First-principles data

Formula	Symmetry	Functional	Electric field gradient Vzz at Mg [×10²¹ V/m²]	Asymmetry parameter of the electric field gradient at Mg	Magnitude of the Mg quadrupole coupling constant [MHz]	Highest Mg NQR frequency [MHz]	Electric field gradient Vzz at N [×10²¹ V/m²]	Asymmetry parameter of the electric field gradient at N
triclinic MgNZr₆	P1̄	r2SCAN meta-GGA	-0.78	0.84	3.76	1.02	0.98	0.87